First-principles data

formula  space group  case  theory  remark  result
CaIn2O4  No. 227  holes  HSE06 with spin–orbit coupling  -  thermopower S with 1e+18 carriers/cm³ at 600 K 864 μV/K; thermopower S with 1e+19 carriers/cm³ at 600 K 666 μV/K; thermopower S with 1e+20 carriers/cm³ at 600 K 468 μV/K; thermopower S with 1e+21 carriers/cm³ at 600 K 269 μV/K
MgZnPtO4  No. 74  holes  r²SCAN with spin–orbit coupling  -  thermopower S with 1e+18 carriers/cm³ at 600 K 673 μV/K; thermopower S with 1e+19 carriers/cm³ at 600 K 475 μV/K; thermopower S with 1e+20 carriers/cm³ at 600 K 280 μV/K; thermopower S with 1e+21 carriers/cm³ at 600 K 112 μV/K
CuInMo2O8  No. 15  holes  HSE06 with spin–orbit coupling  -  thermopower S with 1e+18 carriers/cm³ at 600 K 742 μV/K; thermopower S with 1e+19 carriers/cm³ at 600 K 543 μV/K; thermopower S with 1e+20 carriers/cm³ at 600 K 345 μV/K; thermopower S with 1e+21 carriers/cm³ at 600 K 149 μV/K
LaMoN3  C2/c  holes  r²SCAN with spin–orbit coupling  -  thermopower S with 1e+18 carriers/cm³ at 600 K 798 μV/K; thermopower S with 1e+19 carriers/cm³ at 600 K 599 μV/K; thermopower S with 1e+20 carriers/cm³ at 600 K 402 μV/K; thermopower S with 1e+21 carriers/cm³ at 600 K 209 μV/K
double perovskite Ca2MgWO6  -  holes  HSE06 with spin–orbit coupling  The holes are so heavy that they may hop rather than move in bands, which the calculation assumes  thermopower S with 1e+18 carriers/cm³ at 600 K 878 μV/K; thermopower S with 1e+19 carriers/cm³ at 600 K 679 μV/K; thermopower S with 1e+20 carriers/cm³ at 600 K 481 μV/K; thermopower S with 1e+21 carriers/cm³ at 600 K 287 μV/K
YbCd2Sb2  No. 164  holes  r²SCAN with spin–orbit coupling  The undoped crystal's own electrons and holes change the coefficient by 10 μV/K or more up to 10²¹ per cm³ at 300 K, up to 10²¹ at 600 K and up to 10²¹ at 900 K, and the second set's often at heavier doping and lower temperature too. Those values, of which some even have their sign reversed, hang on the overlap, and on giving electrons and holes the same relaxation time. r2SCAN can close a real gap  thermopower S with 1e+18 carriers/cm³ at 600 K -69 μV/K; thermopower S with 1e+19 carriers/cm³ at 600 K -69 μV/K; thermopower S with 1e+20 carriers/cm³ at 600 K -70 μV/K; thermopower S with 1e+21 carriers/cm³ at 600 K -77 μV/K
Si(PO4)(OH)  No. 15  holes  r²SCAN with spin–orbit coupling  -  thermopower S with 1e+18 carriers/cm³ at 600 K 753 μV/K; thermopower S with 1e+19 carriers/cm³ at 600 K 555 μV/K; thermopower S with 1e+20 carriers/cm³ at 600 K 358 μV/K; thermopower S with 1e+21 carriers/cm³ at 600 K 171 μV/K
CaTi5O11  No. 62  electron carriers  r²SCAN with spin–orbit coupling  -  thermopower S with 1e+18 carriers/cm³ at 600 K -761 μV/K; thermopower S with 1e+19 carriers/cm³ at 600 K -563 μV/K; thermopower S with 1e+20 carriers/cm³ at 600 K -365 μV/K; thermopower S with 1e+21 carriers/cm³ at 600 K -169 μV/K
Hg2P3Cl  C2/c  electrons  HSE06 with spin–orbit coupling  -  thermopower S with 1e+18 carriers/cm³ at 600 K -510 μV/K; thermopower S with 1e+19 carriers/cm³ at 600 K -314 μV/K; thermopower S with 1e+20 carriers/cm³ at 600 K -141 μV/K; thermopower S with 1e+21 carriers/cm³ at 600 K -62 μV/K
UOF4  R3m  holes  r²SCAN with spin–orbit coupling  The holes are so heavy that they may hop rather than move in bands, which the calculation assumes  thermopower S with 1e+18 carriers/cm³ at 600 K 867 μV/K; thermopower S with 1e+19 carriers/cm³ at 600 K 669 μV/K; thermopower S with 1e+20 carriers/cm³ at 600 K 470 μV/K; thermopower S with 1e+21 carriers/cm³ at 600 K 270 μV/K
ordered Hf0.5Zr0.5S3  No. 6  holes  r²SCAN with spin–orbit coupling  -  thermopower S with 1e+18 carriers/cm³ at 600 K 714 μV/K; thermopower S with 1e+19 carriers/cm³ at 600 K 516 μV/K; thermopower S with 1e+20 carriers/cm³ at 600 K 321 μV/K; thermopower S with 1e+21 carriers/cm³ at 600 K 147 μV/K
Cd3O2Cl2  No. 14  holes  r²SCAN with spin–orbit coupling  -  thermopower S with 1e+18 carriers/cm³ at 600 K 731 μV/K; thermopower S with 1e+19 carriers/cm³ at 600 K 533 μV/K; thermopower S with 1e+20 carriers/cm³ at 600 K 337 μV/K; thermopower S with 1e+21 carriers/cm³ at 600 K 159 μV/K
KScH2As2O8  C2/c  holes  HSE06 with spin–orbit coupling  The holes are so heavy that they may hop rather than move in bands, which the calculation assumes  thermopower S with 1e+18 carriers/cm³ at 600 K 843 μV/K; thermopower S with 1e+19 carriers/cm³ at 600 K 644 μV/K; thermopower S with 1e+20 carriers/cm³ at 600 K 446 μV/K; thermopower S with 1e+21 carriers/cm³ at 600 K 250 μV/K
LiBNH5  Pbca  electrons  HSE06 with spin–orbit coupling  -  thermopower S with 1e+18 carriers/cm³ at 600 K -516 μV/K; thermopower S with 1e+19 carriers/cm³ at 600 K -320 μV/K; thermopower S with 1e+20 carriers/cm³ at 600 K -143 μV/K
stannite Cu2ZnSiTe4  -  holes  r²SCAN with spin–orbit coupling  The undoped crystal's own electrons and holes change the coefficient by 10 μV/K or more up to 10¹⁹ per cm³ at 600 K and up to 10¹⁹ at 900 K, and the second set's often at heavier doping and lower temperature too. Those values, of which some even have their sign reversed, hang on the gap, and on giving electrons and holes the same relaxation time. r2SCAN usually makes a gap too narrow. HSE06 gives these bands a gap of 0.84 eV  thermopower S with 1e+18 carriers/cm³ at 600 K 141 μV/K; thermopower S with 1e+19 carriers/cm³ at 600 K 330 μV/K; thermopower S with 1e+20 carriers/cm³ at 600 K 168 μV/K; thermopower S with 1e+21 carriers/cm³ at 600 K 70 μV/K
Ca3(BO3)2  No. 167  electron carriers  HSE06 with spin–orbit coupling  -  thermopower S with 1e+18 carriers/cm³ at 600 K -501 μV/K; thermopower S with 1e+19 carriers/cm³ at 600 K -305 μV/K; thermopower S with 1e+20 carriers/cm³ at 600 K -130 μV/K
perovskite HoScO3  -  holes  DFT-HSE06  -  thermopower S with 1e+18 carriers/cm³ at 600 K 701 μV/K; thermopower S with 1e+19 carriers/cm³ at 600 K 503 μV/K; thermopower S with 1e+20 carriers/cm³ at 600 K 310 μV/K; thermopower S with 1e+21 carriers/cm³ at 600 K 151 μV/K
K2CdPb  No. 63  holes  HSE06 with spin–orbit coupling  -  thermopower S with 1e+18 carriers/cm³ at 600 K -40 μV/K; thermopower S with 1e+19 carriers/cm³ at 600 K 268 μV/K; thermopower S with 1e+20 carriers/cm³ at 600 K 306 μV/K; thermopower S with 1e+21 carriers/cm³ at 600 K 131 μV/K
Li4Ca(BO3)2  No. 58  holes  HSE06 with spin–orbit coupling  The holes are so heavy that they may hop rather than move in bands, which the calculation assumes  thermopower S with 1e+18 carriers/cm³ at 600 K 896 μV/K; thermopower S with 1e+19 carriers/cm³ at 600 K 698 μV/K; thermopower S with 1e+20 carriers/cm³ at 600 K 499 μV/K; thermopower S with 1e+21 carriers/cm³ at 600 K 301 μV/K
CsDyS2  R-3m  electrons  r²SCAN with spin–orbit coupling  -  thermopower S with 1e+18 carriers/cm³ at 600 K -603 μV/K; thermopower S with 1e+19 carriers/cm³ at 600 K -405 μV/K; thermopower S with 1e+20 carriers/cm³ at 600 K -215 μV/K; thermopower S with 1e+21 carriers/cm³ at 600 K -70 μV/K
Hf2ZrPd4Sb4  No. 121  holes  HSE06 with spin–orbit coupling  -  thermopower S with 1e+18 carriers/cm³ at 600 K 667 μV/K; thermopower S with 1e+19 carriers/cm³ at 600 K 470 μV/K; thermopower S with 1e+20 carriers/cm³ at 600 K 279 μV/K; thermopower S with 1e+21 carriers/cm³ at 600 K 111 μV/K
Mg3WO6  R-3  holes  r²SCAN with spin–orbit coupling  The holes are so heavy that they may hop rather than move in bands, which the calculation assumes  thermopower S with 1e+18 carriers/cm³ at 600 K 814 μV/K; thermopower S with 1e+19 carriers/cm³ at 600 K 616 μV/K; thermopower S with 1e+20 carriers/cm³ at 600 K 417 μV/K; thermopower S with 1e+21 carriers/cm³ at 600 K 215 μV/K
TiNb(PO4)3  No. 161  electron carriers  HSE06 with spin–orbit coupling  The electrons are so heavy that they may hop rather than move in bands, which the calculation assumes  thermopower S with 1e+18 carriers/cm³ at 600 K -798 μV/K; thermopower S with 1e+19 carriers/cm³ at 600 K -600 μV/K; thermopower S with 1e+20 carriers/cm³ at 600 K -402 μV/K; thermopower S with 1e+21 carriers/cm³ at 600 K -205 μV/K
LaAsP4  No. 11  electron carriers  r²SCAN with spin–orbit coupling  The undoped crystal's own electrons and holes change the coefficient by 10 μV/K or more up to 10¹⁹ per cm³ at 600 K and up to 10²⁰ at 900 K, and the second set's often at heavier doping and lower temperature too. Those values hang on the gap, and on giving electrons and holes the same relaxation time. r2SCAN usually makes a gap too narrow. HSE06 gives these bands a gap of 0.63 eV  thermopower S with 1e+18 carriers/cm³ at 600 K -126 μV/K; thermopower S with 1e+19 carriers/cm³ at 600 K -230 μV/K; thermopower S with 1e+20 carriers/cm³ at 600 K -133 μV/K
Ag2SiS3  No. 14  holes  HSE06 with spin–orbit coupling  -  thermopower S with 1e+18 carriers/cm³ at 600 K 712 μV/K; thermopower S with 1e+19 carriers/cm³ at 600 K 514 μV/K; thermopower S with 1e+20 carriers/cm³ at 600 K 317 μV/K; thermopower S with 1e+21 carriers/cm³ at 600 K 136 μV/K
ZnTaO3F  No. 2  electron carriers  HSE06 with spin–orbit coupling  -  thermopower S with 1e+18 carriers/cm³ at 600 K -717 μV/K; thermopower S with 1e+19 carriers/cm³ at 600 K -519 μV/K; thermopower S with 1e+20 carriers/cm³ at 600 K -322 μV/K; thermopower S with 1e+21 carriers/cm³ at 600 K -135 μV/K
Ga4GeSb2Se  No. 121  electron carriers  r²SCAN with spin–orbit coupling  The undoped crystal's own electrons and holes change the coefficient by 10 μV/K or more up to 10¹⁸ per cm³ at 600 K and up to 10¹⁹ at 900 K, and the second set's often at heavier doping and lower temperature too. Those values hang on the gap, and on giving electrons and holes the same relaxation time. r2SCAN usually makes a gap too narrow. HSE06 gives these bands a gap of 0.58 eV  thermopower S with 1e+18 carriers/cm³ at 600 K -245 μV/K; thermopower S with 1e+19 carriers/cm³ at 600 K -212 μV/K; thermopower S with 1e+20 carriers/cm³ at 600 K -88 μV/K
C8H6CdCl2N4  No. 63  holes  r²SCAN with spin–orbit coupling  -  thermopower S with 1e+18 carriers/cm³ at 600 K 744 μV/K; thermopower S with 1e+19 carriers/cm³ at 600 K 546 μV/K; thermopower S with 1e+20 carriers/cm³ at 600 K 348 μV/K; thermopower S with 1e+21 carriers/cm³ at 600 K 150 μV/K
Sc2TiRh5B2  No. 127  electron carriers  r²SCAN with spin–orbit coupling  The undoped crystal's own electrons and holes change the coefficient by 10 μV/K or more up to 10²¹ per cm³ at 300 K, up to 10²¹ at 600 K and up to 10²¹ at 900 K, and the second set's often at heavier doping and lower temperature too. Those values hang on the overlap, and on giving electrons and holes the same relaxation time. r2SCAN can close a real gap  thermopower S with 1e+18 carriers/cm³ at 600 K -9 μV/K; thermopower S with 1e+19 carriers/cm³ at 600 K -9 μV/K; thermopower S with 1e+20 carriers/cm³ at 600 K -9 μV/K; thermopower S with 1e+21 carriers/cm³ at 600 K -9 μV/K
Hf2N2S  No. 71  electron carriers  r²SCAN with spin–orbit coupling  -  thermopower S with 1e+18 carriers/cm³ at 600 K -635 μV/K; thermopower S with 1e+19 carriers/cm³ at 600 K -438 μV/K; thermopower S with 1e+20 carriers/cm³ at 600 K -252 μV/K; thermopower S with 1e+21 carriers/cm³ at 600 K -122 μV/K
ordered Mg0.75Zn0.25O  No. 47  holes  r²SCAN with spin–orbit coupling  -  thermopower S with 1e+18 carriers/cm³ at 600 K 740 μV/K; thermopower S with 1e+19 carriers/cm³ at 600 K 542 μV/K; thermopower S with 1e+20 carriers/cm³ at 600 K 345 μV/K; thermopower S with 1e+21 carriers/cm³ at 600 K 165 μV/K
Ba(IO3)2  C2/c  electrons  HSE06 with spin–orbit coupling  -  thermopower S with 1e+18 carriers/cm³ at 600 K -684 μV/K; thermopower S with 1e+19 carriers/cm³ at 600 K -485 μV/K; thermopower S with 1e+20 carriers/cm³ at 600 K -289 μV/K; thermopower S with 1e+21 carriers/cm³ at 600 K -103 μV/K